Calculated properties

With r²SCAN, we obtain for Y3Fe7Al2 [R-3m] a Fermi-level density of states of 0.64 per eV per atom. With r²SCAN, we obtain for YScS2 [R-3m] a Fermi-level density of states of 0.49 per eV per atom. With r2SCAN+rVV10, we obtain for La3IrTe2 [Fddd] a Fermi-level density of states of 0.59 per eV per atom. Calculations on the yttrium palladium arsenide YPd4As2 [P42/mnm, no. 136] with r²SCAN yield a Fermi-level density of states of 0.46 per eV per atom. Calculations on Pd8AuSi2 [Immm] with r²SCAN yield a Fermi-level density of states of 0.37 per eV per atom. Calculations on mu-Nb6Co7 [R-3m, no. 166] with r²SCAN yield a Fermi-level density of states of 0.88 per eV per atom. With r²SCAN, we obtain for Sr2Ag2In [P4/mbm] a Fermi-level density of states of 0.55 per eV per atom. With r2SCAN+rVV10, we obtain for ordered YTe0.75Se0.25 [Cmmm, no. 65] a Fermi-level density of states of 0.41 per eV per atom. With r²SCAN, we obtain for ordered Hf0.5Zr0.5Co [P4/mmm, no. 123] a Fermi-level density of states of 0.45 per eV per atom. Calculations on Cr23C6-type Mo2Co21B6 with r²SCAN yield a Fermi-level density of states of 0.76 per eV per atom. Calculations on the barium gold arsenide Ba2AuAs2 [C2/m, no. 12] with r2SCAN+rVV10 yield a Fermi-level density of states of 0.042 per eV per atom. With r²SCAN, we obtain for Nb2PtAl3 [P63/mmc] a Fermi-level density of states of 0.22 per eV per atom. With r²SCAN, we obtain for BaAg2InGa intermetallic [Imm2, no. 44] a Fermi-level density of states of 0.36 per eV per atom. Calculations on the zirconium bismuth telluride Zr3Bi2Te [Cmcm, no. 63] with r²SCAN yield a Fermi-level density of states of 0.16 per eV per atom. Calculations on Nb4Mo3Mn intermetallic [P4/mmm, no. 123] with r²SCAN yield a Fermi-level density of states of 0.61 per eV per atom. With r²SCAN, we obtain for Y6Ag5Sb [Immm] a Fermi-level density of states of 0.70 per eV per atom. With r²SCAN, we obtain for ScHfCu6 intermetallic [Pmm2, no. 25] a Fermi-level density of states of 0.43 per eV per atom. Calculations on Mg17MnAl11 intermetallic [Cm, no. 8] with r²SCAN yield a Fermi-level density of states of 0.35 per eV per atom. With r²SCAN, we obtain for Ti3Rh5Pd [P63/mcm] a Fermi-level density of states of 0.65 per eV per atom. Calculations on SbTe5 [P2/m] with r2SCAN+rVV10 yield a Fermi-level density of states of 0.46 per eV per atom. Calculations on Y3Mg3RhIr2 intermetallic [P-62m, no. 189] with r²SCAN yield a Fermi-level density of states of 0.49 per eV per atom. Calculations on the ytterbium zinc antimonide YbZn2Sb2 [P-3m1, no. 164] with r2SCAN+rVV10 yield a Fermi-level density of states of 0.23 per eV per atom. With r²SCAN, we obtain for Ni3InSn5 intermetallic [P6/mmm, no. 191] a Fermi-level density of states of 0.62 per eV per atom. Calculations on Ca3Zn4Al7 [C2/m] with r²SCAN yield a Fermi-level density of states of 0.33 per eV per atom. Calculations on Y2Zn3Sn intermetallic [Pmm2, no. 25] with r²SCAN yield a Fermi-level density of states of 0.62 per eV per atom. Calculations on K3NaU2Te6 [C2/m] with r2SCAN+rVV10 yield a Fermi-level density of states of 0.19 per eV per atom. Calculations on HfZrP2 [P63mc] with r²SCAN yield a Fermi-level density of states of 0.29 per eV per atom. With r2SCAN+U, we obtain for K3Mn2O8 [R-3m] a Fermi-level density of states of 0.29 per eV per atom. With r²SCAN, we obtain for Pd2AuBi2 [Immm] a Fermi-level density of states of 0.39 per eV per atom. With r²SCAN, we obtain for the scandium carbide Sc8C5 [C2/m, no. 12] a Fermi-level density of states of 0.35 per eV per atom. Calculations on the cobalt nickel silicide CoNiSi4 [R-3m, no. 166] with r²SCAN yield a Fermi-level density of states of 0.17 per eV per atom. With r²SCAN, we obtain for Sc4PtGeO [Cmcm, no. 63] a Fermi-level density of states of 0.32 per eV per atom.